Calculated properties

[r2SCAN+rVV10] CrSeS in P63mc: Cv (T = 50 K) = 12.6 J/(mol K), Cv (T = 100 K) = 34.8 J/(mol K), Cv (T = 200 K) = 58.5 J/(mol K), Cv (T = 298 K) = 66.6 J/(mol K), Cv (T = 600 K) = 72.6 J/(mol K), Cv (T = 1000 K) = 74.1 J/(mol K)
[r2SCAN+rVV10] thallium strontium iodide Tl₂Sr₃I₈ in C2/m, monoclinic: Cv (T = 50 K) = 231 J/(mol K), Cv (T = 100 K) = 294 J/(mol K), Cv (T = 200 K) = 316 J/(mol K), Cv (T = 298 K) = 320 J/(mol K), Cv (T = 600 K) = 324 J/(mol K), Cv (T = 1000 K) = 324 J/(mol K)
[DFT-r2SCAN] BaZrF6 in P21/c: Cv (T = 50 K) = 39.2 J/(mol K), Cv (T = 100 K) = 87.2 J/(mol K), Cv (T = 200 K) = 145.6 J/(mol K), Cv (T = 298 K) = 170.4 J/(mol K), Cv (T = 600 K) = 191.2 J/(mol K), Cv (T = 1000 K) = 196.8 J/(mol K)
[r2SCAN+rVV10] Sc₃AsTe₃ in P2₁/m, monoclinic: Cv (T = 50 K) = 60.2 J/(mol K), Cv (T = 100 K) = 120.4 J/(mol K), Cv (T = 200 K) = 157.5 J/(mol K), Cv (T = 298 K) = 166.6 J/(mol K), Cv (T = 600 K) = 172.2 J/(mol K), Cv (T = 1000 K) = 173.6 J/(mol K)